We ran r²SCAN on ScW4Mo5 (P4/mmm) and found that its interband part of Im ε(ω) at a photon energy of 0.5 eV is 190, its interband part of Im ε(ω) at a photon energy of 0.75 eV is 93, its interband part of Im ε(ω) at a photon energy of 1 eV is 51, its interband part of Im ε(ω) at a photon energy of 1.25 eV is 43, its interband part of Im ε(ω) at a photon energy of 1.5 eV is 37 and its interband part of Im ε(ω) at a photon energy of 2 eV is 32.
When Al₂Au₄LaMg (R3̄m) is calculated with r²SCAN, the interband part of Im ε(ω) at a photon energy of 3 eV is 12 and the interband part of Im ε(ω) at a photon energy of 5 eV is 5.3.